Zn2NbSi [P4/mmm, #123] was studied in GGA-PBEsol, where its elastic constant C13 equals 124.0 GPa, its elastic constant C33 equals 167.6 GPa, its elastic constant C44 equals 83.22 GPa, its Drude plasma energy (mean over directions) equals 5.992 eV, its Drude plasma energy (in the basal plane) equals 6.425 eV and its Drude plasma energy (along c) equals 5.016 eV.
PbGeTeO6 [P312] was studied in GGA-PBEsol, where its elastic constant C13 equals 62.18 GPa, its elastic constant C33 equals 122.6 GPa, its elastic constant C44 equals 42.50 GPa, its Poisson's ratio (Hill average) equals 0.301, its longitudinal speed of sound in a polycrystal equals 5.125 km/s and its transverse speed of sound in a polycrystal equals 2.733 km/s.
Within GGA-PBEsol, Zn2NaCsP2 [P-3m1, #164] is found to have an elastic constant C13 of 13.80 GPa, an elastic constant C33 of 48.04 GPa, an elastic constant C44 of 18.28 GPa, a Poisson's ratio (Hill average) of 0.224, a longitudinal speed of sound in a polycrystal of 4.386 km/s and a transverse speed of sound in a polycrystal of 2.617 km/s.
Within r²SCAN, Ga2CdSiAs4 [I-42m, #121] is found to have an elastic constant C13 of 52.02 GPa, an elastic constant C33 of 104.2 GPa, an elastic constant C44 of 53.40 GPa, a Poisson's ratio (Hill average) of 0.255, a longitudinal speed of sound in a polycrystal of 4.921 km/s and a transverse speed of sound in a polycrystal of 2.822 km/s.
Within GGA-PBEsol, Zn7S4Se3 [R3m, #160] is found to have an elastic constant C13 of 42.50 GPa, an elastic constant C33 of 135.7 GPa, an elastic constant C44 of 26.63 GPa and a Poisson's ratio (Hill average) of 0.309.
Within GGA-PBEsol, Zn4MgTe5 [I-4m2, #119] is found to have an elastic constant C13 of 37.89 GPa, an elastic constant C33 of 66.40 GPa, an elastic constant C44 of 25.42 GPa, a Poisson's ratio (Hill average) of 0.312, a longitudinal speed of sound in a polycrystal of 3.736 km/s and a transverse speed of sound in a polycrystal of 1.954 km/s.
Within HSE, InGaAl2Sb4 [I-4] is found to have an elastic constant C13 of 37.96 GPa, an elastic constant C33 of 81.34 GPa, an elastic constant C44 of 38.78 GPa, a Poisson's ratio (Hill average) of 0.255, a Vickers hardness (empirical estimate) of 4.629 GPa and a longitudinal speed of sound in a polycrystal of 4.348 km/s.
BeBa3N2O [P4/mmm, #123] was studied in GGA-PBEsol, where its elastic constant C13 equals 43.87 GPa, its elastic constant C33 equals 149.8 GPa, its elastic constant C44 equals 5.91 GPa and its Poisson's ratio (Hill average) equals 0.371.
Within rev-vdW-DF2, paraelectric antimony sulfoiodide is found to have an elastic constant C13 of 9.5 GPa.
Within GGA-PBEsol, copper(I) tetraiodomercurate(II) [P-42m, #111] is found to have an elastic constant C13 of 18.02 GPa, an elastic constant C33 of 28.53 GPa, an elastic constant C44 of 12.93 GPa, a Poisson's ratio (Hill average) of 0.308, a longitudinal speed of sound in a polycrystal of 2.435 km/s and a transverse speed of sound in a polycrystal of 1.283 km/s.
Within GGA-PBEsol, Ti2Ta2CN3 [P3m1, #156] is found to have an elastic constant C13 of 108.3 GPa, an elastic constant C33 of 765.2 GPa, an elastic constant C44 of 104.8 GPa, a largest spin moment on one atom of 0.292 μB, a Poisson's ratio (Hill average) of 0.264 and a longitudinal speed of sound in a polycrystal of 7.089 km/s.
Within GGA-PBEsol, GaAuNi2 [P4/mmm, #123] is found to have an elastic constant C13 of 166.3 GPa, an elastic constant C33 of 250.9 GPa, an elastic constant C44 of 110.8 GPa, a Poisson's ratio (Hill average) of 0.324, a longitudinal speed of sound in a polycrystal of 4.841 km/s and a transverse speed of sound in a polycrystal of 2.470 km/s.
Within GGA-PBEsol, Ba4SbTe2I [I4/mmm, #139] is found to have an elastic constant C13 of 7.51 GPa, an elastic constant C33 of 62.91 GPa, an elastic constant C44 of 9.49 GPa, a Poisson's ratio (Hill average) of 0.263, a longitudinal speed of sound in a polycrystal of 3.113 km/s and a transverse speed of sound in a polycrystal of 1.765 km/s.
Within GGA-PBEsol, BiCsS2 [R3m, #160] is found to have an elastic constant C13 of 26.02 GPa, an elastic constant C33 of 76.42 GPa, an elastic constant C44 of 21.30 GPa, a Poisson's ratio (Hill average) of 0.280, a longitudinal speed of sound in a polycrystal of 3.462 km/s and a transverse speed of sound in a polycrystal of 1.915 km/s.
Within HSE, CrMo2Ti [P4/mmm, #123] is found to have an elastic constant C13 of 148.3 GPa, an elastic constant C33 of 324.6 GPa, an elastic constant C44 of 84.81 GPa, a Poisson's ratio (Hill average) of 0.325, a longitudinal speed of sound in a polycrystal of 6.426 km/s and a transverse speed of sound in a polycrystal of 3.271 km/s.
Within GGA-PBEsol, CsHI2 [I4/mcm, #140] is found to have an elastic constant C13 of 6.36 GPa, an elastic constant C33 of 11.19 GPa, an elastic constant C44 of 4.20 GPa, a Poisson's ratio (Hill average) of 0.294, a longitudinal speed of sound in a polycrystal of 1.936 km/s and a transverse speed of sound in a polycrystal of 1.045 km/s.
AuNa3I2 [I4/mmm, #139] was studied in HISS+SOC, where its elastic constant C13 equals 7.04 GPa, its elastic constant C33 equals 35.12 GPa, its elastic constant C44 equals 6.00 GPa, its Poisson's ratio (Hill average) equals 0.278, its longitudinal speed of sound in a polycrystal equals 2.517 km/s and its transverse speed of sound in a polycrystal equals 1.396 km/s.
NbPt [P4/mmm] was studied in HSE, where its elastic constant C13 equals 167.3 GPa, its elastic constant C33 equals 458.8 GPa, its elastic constant C44 equals 167.9 GPa, its Poisson's ratio (Hill average) equals 0.275, its longitudinal speed of sound in a polycrystal equals 5.396 km/s and its transverse speed of sound in a polycrystal equals 3.006 km/s.
Within GGA-PBEsol, NiPt3Zr4Ge4 [R3m, #160] is found to have an elastic constant C13 of 103.7 GPa, an elastic constant C33 of 262.7 GPa, an elastic constant C44 of 64.27 GPa, a Poisson's ratio (Hill average) of 0.310, a longitudinal speed of sound in a polycrystal of 5.042 km/s and a transverse speed of sound in a polycrystal of 2.644 km/s.
K2RbI3 [P-3m1, #164] was studied in GGA-PBEsol, where its elastic constant C13 equals 9.72 GPa, its elastic constant C33 equals 16.31 GPa, its elastic constant C44 equals 9.60 GPa, its Poisson's ratio (Hill average) equals 0.289, its longitudinal speed of sound in a polycrystal equals 2.416 km/s and its transverse speed of sound in a polycrystal equals 1.315 km/s.
Within r²SCAN, RuPt [R-3m, #166] is found to have an elastic constant C13 of 179.7 GPa, an elastic constant C33 of 564.3 GPa, an elastic constant C44 of 163.9 GPa, a Poisson's ratio (Hill average) of 0.287, a longitudinal speed of sound in a polycrystal of 5.463 km/s and a transverse speed of sound in a polycrystal of 2.986 km/s.
Within BLYP, Cu2Nb [P6/mmm, #191] is found to have an elastic constant C13 of 79.38 GPa, an elastic constant C33 of 329.5 GPa, an elastic constant C44 of 47.46 GPa, a Poisson's ratio (Hill average) of 0.298, a longitudinal speed of sound in a polycrystal of 5.381 km/s and a transverse speed of sound in a polycrystal of 2.885 km/s.
Within GGA-PBEsol, TiIn3C3 [P63/mmc] (on the lattice of ScIn3C3) is found to have an elastic constant C13 of 78.77 GPa, an elastic constant C33 of 102.1 GPa, an elastic constant C44 of 51.65 GPa, a largest spin moment on one atom of 0.592 μB, a Poisson's ratio (Hill average) of 0.363 and a longitudinal speed of sound in a polycrystal of 4.704 km/s.
Fe3WTi2 [P4/mmm, #123] was studied in GGA-PBEsol, where its elastic constant C13 equals 181.3 GPa, its elastic constant C33 equals 349.4 GPa, its elastic constant C44 equals 88.89 GPa, its largest spin moment on one atom equals 0.961 μB, its Poisson's ratio (Hill average) equals 0.324 and its longitudinal speed of sound in a polycrystal equals 5.809 km/s.
Within GGA-PBEsol, Al4GaP5 [I-4m2, #119] is found to have an elastic constant C13 of 65.15 GPa, an elastic constant C33 of 128.7 GPa, an elastic constant C44 of 60.56 GPa, a Poisson's ratio (Hill average) of 0.270, a Vickers hardness (empirical estimate) of 7.098 GPa and a longitudinal speed of sound in a polycrystal of 7.426 km/s.
Within HSE, Rh4Co [I4/m, #87] is found to have an elastic constant C13 of 161.0 GPa, an elastic constant C33 of 311.9 GPa, an elastic constant C44 of 145.8 GPa, a largest spin moment on one atom of 2.539 μB, a Poisson's ratio (Hill average) of 0.276 and a longitudinal speed of sound in a polycrystal of 5.671 km/s.
Within GGA-PBEsol, LuLiSTe [P3m1, #156] is found to have an elastic constant C13 of 25.69 GPa, an elastic constant C33 of 62.30 GPa, an elastic constant C44 of 5.70 GPa, a Poisson's ratio (Hill average) of 0.350, a longitudinal speed of sound in a polycrystal of 3.304 km/s and a transverse speed of sound in a polycrystal of 1.586 km/s.
Within HSE, Fe3Cd2Si [R-3m, #166] is found to have an elastic constant C13 of 44.37 GPa, an elastic constant C33 of 210.8 GPa, an elastic constant C44 of 62.42 GPa, a largest spin moment on one atom of 2.977 μB, a Poisson's ratio (Hill average) of 0.233 and a longitudinal speed of sound in a polycrystal of 4.967 km/s.
In2AgLiSe4 [I-4, #82] was studied in r²SCAN, where its elastic constant C13 equals 35.91 GPa, its elastic constant C33 equals 53.00 GPa, its elastic constant C44 equals 20.95 GPa, its Poisson's ratio (Hill average) equals 0.343, its longitudinal speed of sound in a polycrystal equals 3.440 km/s and its transverse speed of sound in a polycrystal equals 1.681 km/s.
Within GGA-PBEsol, GdCoPb5 [P4/mmm] is found to have an elastic constant C13 of 47.21 GPa, an elastic constant C33 of 90.47 GPa, an elastic constant C44 of 7.39 GPa, a largest spin moment on one atom of 6.921 μB, a Poisson's ratio (Hill average) of 0.386 and a longitudinal speed of sound in a polycrystal of 2.621 km/s.